Calculated properties

* Cl6KLiRh in P312, #149: r2SCAN+rVV10 μ_0M_s 0.051 T, spin polarization of the density of states at the Fermi level -100 %
* GaSi2Ta5 in I4/mcm, #140: r2SCAN reflectance at 450 nm 46 %, reflectance at 550 nm 50 %, reflectance at 633 nm 52 %, reflectance at 650 nm 52 %
* MnS2Se2TiV in Cm, #8: r2SCAN shifted to the HSE06 gap calculated absorption onset energy minus bandgap 0.10 eV, energy at which direct absorption first reaches 10 per micrometre 1.13 eV, direct optical absorption coefficient α at λ = 589 nm 38 per μm, ideal solar conversion efficiency of a 0.5 micron thick PV cell without phonon-assisted absorption 27.7 %
* P-4m2 HgCdTe2(001) [zincblende (100)] on C2/m Al2O3(100): r2SCAN+rVV10 with HSE06 band edges VBM of the film relative to the substrate 3.22 eV, CBM of the film relative to the substrate -2.98 eV
* AgAs3K2Se6 in P21/c, #14, As vacancy, 4e (0.39, 0.17, 0.51): r2SCAN+rVV10 with HSE06 band edges (remark: further charges may be stable) (+1/-1) level relative to the valence band maximum 0.81 eV, (+1/-1) level's depth below the conduction band minimum 1.32 eV, (-1/-3) level relative to the valence band maximum 1.38 eV, (-1/-3) level's depth below the conduction band minimum 0.76 eV
* AlGa2Te3 in C2/m, #12: r2SCAN and r2SCAN+rVV10 static relative permittivity 9.9
* Y3AuAl3 in C2/m: r2SCAN 4d orbital population per Y atom (occupied states) 2.0, normalized first moment of the occupied Y 4d projected density of states about EF -1.60 eV, 5d orbital population per Au atom (occupied states) 9.5, normalized first moment of the occupied Au 5d projected density of states about EF -5.27 eV, 3p orbital population per Al atom (occupied states) 2.5, normalized first moment of the occupied Al 3p projected density of states about EF -1.97 eV
* Ga5Ge in Cmmm, #65: r2SCAN imaginary part of the interband dielectric function at 0.5 eV 168, imaginary part of the interband dielectric function at 0.75 eV 80, imaginary part of the interband dielectric function at 1 eV 62, imaginary part of the interband dielectric function at 1.25 eV 63, imaginary part of the interband dielectric function at 1.5 eV 46, imaginary part of the interband dielectric function at 2 eV 26
* MgLa4Ag2Zn in C2/m: SG4 near-Fermi-level density of states (DOS, window half-width ≈ 0.4 eV) 1.104 states/eV per atom
* Ga2Ir3Pr in P6/mmm, #191: r2SCAN crystal density 13.55 g/cm^3, decomposition energy (negative if stable) -42 meV/atom, DOS at the Fermi level 0.53 per eV per atom
* Ba2Ag5GaAl4 in Amm2: r2SCAN Vzz(Ga) 3.51 ×10²¹ V/m², Ga-site field-gradient asymmetry parameter 0.06, unsigned quadrupole coupling constant (QCC) of Ga 14.5 MHz, highest nuclear quadrupole resonance frequency of gallium 7.26 MHz, Vzz(Al) -1.14 ×10²¹ V/m², Al-site field-gradient asymmetry parameter 0.77
* Ru3SiSn2 in Cmmm, #65: HSE06 V/N 15.0 Å³/atom
* AgFO in P-1, #2: r2SCAN total magnetic moment per atom 0.00 μB per atom
* Al3Be2Mn2Rh5Se16 in P2/m, #10: r2SCAN ΔEf -0.70 eV atom⁻¹
* AlO6SbV in P42nm, #102, for T = 600 K: r2SCAN+U frequency at which the normalised accumulated lattice thermal conductivity reaches 50% 94 cm-1, frequency at which the normalised accumulated lattice thermal conductivity reaches 90% 320 cm-1
* C2Mo3N2Ta in R-3m, #166: PET-OMat-S (machine-learned potential) (remark: without LO-TO splitting) highest Γ-point phonon frequency 661 cm-1